Simulation summary

Experiment gives LaTiO3 (orthorhombic, Pnma) a Néel temperature of 146 K (G-type spin order). r2SCAN+U predicts that LaTiO3 (space group R-3c) has a Néel temperature of 61 K, a magnetic ordering temperature in the mean-field approximation of 82 K, a Curie–Weiss temperature of -85 K, a bandwidth of spin-wave excitations of 47 meV and a spin-wave velocity v_sw (maximum) of 17 km/s.
r2SCAN+rVV10 gives K2YNpSe4 (space group P2/m) an energy above the convex hull of 3 meV/atom, an E_coh per atom of 4.67 eV/atom, a calculated density of 5.08 g/cm3 and a formation energy per atom including spin-orbit coupling of -1.882 eV/atom.
r2SCAN+rVV10 gives La6Sn2SbSe3 (space group C2/m) a formation energy of -1.70 eV/atom.
DFT (r2SCAN) predicts that Mg2Ti3O8 (space group C2/m) has a B_0 of 156 GPa.
hybrid DFT (HSE06) predicts that Y4SiTe3 (space group P2/c) has a calculated fundamental gap including spin–orbit effects of 0.00 eV.
r2SCAN+D3(BJ)-ATM gives a sheet of Al3B5N5P3 (space group Cm) (1 layer) an energy of cleavage of 0.32 J m⁻².
r2SCAN with spin–orbit coupling predicts that conduction electrons in CdIn2SiAs4 (space group I-42m) (remark: The undoped crystal's own electrons and holes change the coefficient by 10 μV/K or more up to 10¹⁸ per cm³ at 900 K, and the second set's often at heavier doping and lower temperature too. Those values hang on the gap, and on giving electrons and holes the same relaxation time. r2SCAN usually makes a gap too narrow. HSE06 gives these bands a gap of 0.94 eV) has a peak relaxation-time-normalized power factor at 900 K with S at least 100 μV K⁻¹ in absolute value of 4.3 ×10¹⁰ W/(m K² s).
DFT (r2SCAN) predicts that Ba2AgGa7 (space group P-4m2) has a hyperbolic window width of 0.00 eV and an avg. Im ε_inter for λ from 800 to 2500 nm of 32.